First-principles data

[r²SCAN+U, scaled to measurement] CaLu2O4 (Cmcm): r2SCAN+U-derived photon energy of Mn(II) emission = 1.70 eV
[r²SCAN+U, scaled to measurement] monoclinic ordered Mg0.8Zn0.2O (C2/m): r2SCAN+U-derived photon energy of Mn(II) emission = 1.69 eV